First-principles data

Q: What does r²SCAN shifted to the HSE06 gap+SOC give for NaBiP4O12 (P21/c, monoclinic)?
A: The refractive index extrapolated to infinite wavelength is 1.70, the high-frequency dielectric constant is 2.89, the n(589 nm) is 1.72, the optical anisotropy Δn in the long-wavelength limit is 0.049, the optical birefringence at 589 nm is 0.053 and the V_d is 43.

Task: estimate the r2SCAN result for MgBe2P2 (P-3m1, trigonal) (T = 300 K).
Answer: median mean free path Λ of thermal energy carriers 18 nm, median phonon group velocity (heat-carrying modes) 4.1 km s⁻¹ and median lifetime of heat-carrying phonons 4.5 ps

Task: estimate the r2SCAN result for NaCsTa2S4 (P-3m1, trigonal).
Answer: average DOS within approximately ±0.2 eV of the Fermi level 0.092 states/eV per atom

Q: What does PBEsol give for ScGa4AlN6 (P3m1, trigonal)?
A: The orientationally averaged effective hole mass (harmonic average) is 0.657 m0, the Hill shear modulus is 85.15 GPa, the VRH-averaged elastic modulus E is 220.6 GPa, the C11 is 316.6 GPa and the C12 is 120.7 GPa.

Q: What does r2SCAN give for SrNiGa2 (Cmcm)?
A: The colour parameter L* is 71, the a* coordinate in CIELAB color space is 8, the b* is 5 and the CIELAB chroma C* is 10.

Q: What does QSGW give for HfOS (P4/nmm)?
A: The calculated bandgap energy is 2.55 eV.

Task: estimate the r2SCAN result for CoZr6Cl15 (Im-3m, cubic).
Answer: shear modulus 21.1 GPa, elastic modulus (E) 52.2 GPa, ν 0.24, D_calc 3.49 g/cm^3, bulk modulus (K) 33.0 GPa and universal anisotropy index A^U 0.45

Task: estimate the r²SCAN+rVV10 result for Ba3Nb2S7 (I4/mmm).
Answer: average volume per atom 24.6 Å³ per atom

Task: estimate the r2SCAN result for Sc3RhInGa2Ge2 (Amm2, orthorhombic).
Answer: absorption cross section per unit volume of a small sphere in water from 400 to 700 nm 9.7 μm²/μm³ and absorption cross section per unit volume of a small sphere in water from 700 to 1350 nm 3.5 μm²/μm³

Task: estimate the r²SCAN+rVV10 result for PrNdTe2 (P-3m1, trigonal).
Answer: shear modulus 29 GPa and elastic modulus (E) 75 GPa

Q: What does r²SCAN with HSE06 band edges give for N on S's site in Mg4HgS5 (R3m) (site 3a at 0 0 0.15, in the growth that favours it most) (remark: further charges may be stable)?
A: The defect formation energy at the valence band maximum (q = +1) is 4.33 eV, the defect formation energy at the valence band maximum (q = 0) is 4.21 eV and the defect formation energy at the valence band maximum (q = -1) is 4.59 eV.

Q: What does r²SCAN with HSE06 band edges give for ScNi2 on F-terminated diamond(001) (remark: this method failed its lab check)?
A: The electron barrier height is 0.34 eV and the hole barrier height is 4.96 eV.